Q: What does MACE-MPA-0 (machine-learned potential) give for In3Na5O4 (Cm)?
A: The cell volume (Z = 2) is 525.4 Å³.

Task: estimate the MS1 result for HfTiMoCu (F-43m).
Answer: cell volume 256.6 Å³ and number of atoms in the cell 16

Q: What does r2SCAN+rVV10 give for NiZr2S4 (Cm)?
A: The cell volume is 267.0 Å³, the number of formula units Z is 2 and the volume per atom is 19.07 Å³.

Task: estimate the r2SCAN meta-GGA result for SrCa(CO3)2 (P21/m).
Answer: cell volume (20 atoms) 240.8 Å³